{"formula": "ordered Sr0.5Ca0.5SO4", "sg": "P-3m1", "xc": "DFT (r2SCAN)", "E_above_hull [meV atom⁻¹]": 48, "energy of cohesion [eV/atom]": 5.07, "crystallographic density Dx [g cm⁻³]": 2.99}